DFT results

r²SCAN predicts that Mn1 Sb1 Sn1 (Fmmm) has a normalized volume derivative of the magnetic moment, (V/M)(dM/dV) of 0.68 and a bulk modulus −V(∂P/∂V) of 58.8 GPa.